Calculated properties

tetragonal LiInO (P4/mmm) by MACE-MPA-0 (machine-learned potential) → conventional cell volume 40.77 Å³, number of formula units Z 1, volume per atom 13.59 Å³
monoclinic CrNiCs<sub>2</sub>Se<sub>4</sub> (C2/c) by r2SCAN+rVV10 → conventional cell volume (32 atoms) 970.2 Å³
orthorhombic BiCaRb (Pnma) by DFT-r2SCAN → conventional cell volume 478.9 Å³, number of formula units Z 4, volume per atom 39.91 Å³
antifluorite Rb<sub>2</sub>S (Fm-3m) by PET-MAD-S 1.6+D3(BJ) (machine-learned potential) → volume of the conventional unit cell 455.5 Å³, number of atoms in the cell 12
monoclinic Hf<sub>5</sub>ScN<sub>5</sub> (C2/m) by DFT (LDA) → unit cell volume 264.9 Å³, number of atoms in the cell 22, volume per atom 12.04 Å³
orthorhombic Pd<sub>3</sub>V<sub>13</sub> (Amm2) by DFT-r2SCAN → cell volume V 434.2 Å³, number of atoms in the cell 32
CsNaS (P4/nmm) by PET-MAD-S 1.6 (machine-learned potential) → cell volume (6 atoms) 179.4 Å³
skutterudite CoAs<sub>3</sub> by revTPSS → conventional cell volume 544.0 Å³, number of atoms in the cell 32, volume per atom 17.00 Å³
NbCuCo (P63/mmc) by SevenNet-l3i5 (machine-learned potential) (remark: doubtful: it relaxed to a cell whose proportions differ from the given one's by over 8%) → cell volume V (Z = 2) 82.25 Å³, volume per atom 13.71 Å³
monoclinic SnHfS<sub>2</sub>Se<sub>2</sub> (Pm) by PBE+D3(BJ) → volume of the unit cell 143.4 Å³, number of atoms in the cell 6, volume per atom 23.90 Å³
orthorhombic Ti<sub>3</sub>Si (Pmmn) by MS-PBEl → unit cell volume (Z = 2) 124.9 Å³, volume per atom 15.62 Å³
LaO2 (I4/mmm) by DFT-HSE06 → cell volume V (Z = 2) 80.98 Å³